DFT results

Calculations on W3MoN4 in Pmm2, orthorhombic with r²SCAN yield a unit cell volume of 81.93 Å³ and a number of atoms in the cell of 8.
Calculations on Sr2GeO2S2 in C2/m, monoclinic with r²SCAN yield a unit cell volume (Z = 2) of 259.0 Å³.
With PET-OMat-S (machine-learned potential), we obtain for HfTiNbN3 in P3m1, trigonal a unit cell volume (Z = 1) of 64.86 Å³ and a volume per atom of 10.81 Å³.
With r²SCAN, we obtain for Li4MgS3 in R-3m, rhombohedral a unit cell volume (hexagonal axes) of 378.0 Å³ and a number of formula units Z of 3.
Calculations on Se3S in P3_121, trigonal with r2SCAN+rVV10 yield a unit cell volume of 315.2 Å³ and a number of formula units Z of 3.
With r²SCAN, we obtain for InAu2Bi in Pmmn a unit cell volume of 192.4 Å³ and a number of atoms in the cell of 8.
With GGA-PBEsol, we obtain for Al3O4 in Fd-3m, cubic a unit cell volume (Z = 8) of 547.3 Å³.
Calculations on TaNbMo2 in Fm-3m, cubic with GGA-PBE yield a unit cell volume of 269.9 Å³ and a number of formula units Z of 4.
Calculations on sphalerite (ZnS) with GGA-PBE yield a unit cell volume of 160.2 Å³, a number of formula units Z of 4 and a volume per atom of 20.03 Å³.
Calculations on Mg3Ag5 in Cmmm, orthorhombic with DFT-LDA yield a unit cell volume (16 atoms) of 265.1 Å³.
Calculations on Ca2InSn in P4/mmm, tetragonal with HSE yield a unit cell volume (4 atoms) of 111.7 Å³ and a volume per atom of 27.93 Å³.
Calculations on BaNiRuP2 in I-4m2, tetragonal with r²SCAN yield a unit cell volume of 190.6 Å³ and a number of formula units Z of 2.
With EAM (force field), we obtain for Ti2PtPd in Cmmm, orthorhombic a unit cell volume of 130.6 Å³ and a number of formula units Z of 2.
Calculations on NaH in Fm-3m with PBE0 yield a unit cell volume of 111.0 Å³ and a number of formula units Z of 4.
With r²SCAN, we obtain for GaAlSb2 in P-4m2, tetragonal a unit cell volume (4 atoms) of 116.9 Å³ and a volume per atom of 29.23 Å³.
With HSE, we obtain for Ca2Mn3O8 in R-3m, rhombohedral a unit cell volume (hexagonal axes, Z = 3) of 449.3 Å³ and a volume per atom of 11.52 Å³.